Simulation summary

formula & symmetry & method & electronic specific-heat coefficient γ [mJ/(mol K²)] \\
\hline
cubic MoGa & No. 221 & PBEsol+DMFT & 4.774 \\